Simulation summary

At the r2SCAN+rVV10 level, NaAgMgTe2 (space group Pmc21, orthorhombic) shows a magnetic moment of 0.00 μB per formula unit.
According to SOGGA11, Fe5Pd6Ge (space group Immm, orthorhombic) (remark: another spin order may be lower) has a magnetic moment of 16.14 μB per formula unit.
According to r2SCAN, KIrF6 (potassium hexafluoroiridate(V)) (space group R-3, rhombohedral) has a magnetic moment of 0.00 μB per formula unit.
According to r2SCAN+D4, As2Te2S (space group R-3m, rhombohedral) has a magnetic moment of 0.00 μB per formula unit.
At the r2SCAN level, NaNbMoO6 (space group R3) shows a magnetic moment of 0.00 μB per formula unit.
At the PBE level, LiRuAl2 (space group Fm-3m) shows a magnetic moment of 0.00 μB per formula unit.
At the r2SCAN+rVV10 level, Au3Cd5 (space group I4/mcm) shows a magnetic moment of 0.00 μB per formula unit.
According to r2SCAN+rVV10, AuAl3As2Te2 (space group P-4m2, tetragonal) has a magnetic moment of 0.00 μB per formula unit.
At the HSE06 level, Cu16Cd7PdSi8Te8S24 (space group Cm, monoclinic) shows a magnetic moment of 0.00 μB per formula unit.
According to r2SCAN, Nb3Fe (space group P21/m, monoclinic) has a magnetic moment of 0.34 μB per formula unit.
According to r2SCAN+U, Ni5Nb3O12 (space group R3) (remark: the magnetic order is undecided) has a magnetic moment of 1.0 μB per formula unit.
At the r2SCAN level, Ta5Nb5W2 (space group C2/m, monoclinic) shows a magnetic moment of 0.00 μB per formula unit.
At the r2SCAN level, MnGe15Te8Se8 (space group P1, triclinic) shows a magnetic moment of 0.00 μB per formula unit.
According to HSEsol, pyrochlore LHO (space group Fd-3m, cubic) has a magnetic moment of 0.00 μB per formula unit.
According to r2SCAN, Ta3W6Mo (space group P4/mmm, tetragonal) has a magnetic moment of 0.00 μB per formula unit.
According to r2SCAN, Co3Fe3O8 (space group C2/m, monoclinic) has a magnetic moment of 1.00 μB per formula unit.
According to HSE12s, FeZn3 (space group I4/mmm, tetragonal) (remark: other calculations of this phase find no net moment) has a magnetic moment of 2.63 μB per formula unit.
At the r2SCAN level, Ba3Lu2O5Se (space group P4/mmm, tetragonal) shows a magnetic moment of 0.00 μB per formula unit.
At the r2SCAN level, Ce2Y3PuS6 (space group C2/m, monoclinic) shows a magnetic moment of 7.93 μB per formula unit.
According to r2SCAN+D4, YCl3 (space group P63/mmc) has a magnetic moment of 0.00 μB per formula unit.
At the PBE level, Mg3SeBr4 (space group I212121) shows a magnetic moment of 0.00 μB per formula unit.
According to SCAN, MnFe2 (space group C2/m, monoclinic) has a magnetic moment of 0.00 μB per formula unit.
According to r2SCAN, ScTiO (space group P4/nmm, tetragonal) has a magnetic moment of 0.00 μB per formula unit.
At the r2SCAN+rVV10 level, InGaAl2Sb4 (space group P-42m, tetragonal) shows a magnetic moment of 0.00 μB per formula unit.
According to r2SCAN, Nb2Se3 (space group P21/m) has a magnetic moment of 0.00 μB per formula unit.
At the r2SCAN level, Ti4V2Co5Ir (space group Cm) (remark: another spin order may be lower) shows a magnetic moment of 7.86 μB per formula unit.
At the PBEsol level, Zr4CoPd (space group P4/mmm, tetragonal) shows a magnetic moment of 0.44 μB per formula unit.
At the vdW-DF-cx level, L10 CoNi shows a magnetic moment of 2.28 μB per formula unit.
At the r2SCAN level, kesterite CZGeS shows a magnetic moment of 0.00 μB per formula unit.
According to r2SCAN, Nb2Mo5Co (space group Pmmm, orthorhombic) (remark: another spin order may be lower) has a magnetic moment of 1.76 μB per formula unit.
According to r2SCAN, GaSn2Bi (space group I-42d, tetragonal) has a magnetic moment of 0.00 μB per formula unit.
At the PBEsol+SOC level, HfAuCoZn (space group F-43m, cubic) (remark: not the ground state) shows a magnetic moment of 0.93 μB per formula unit.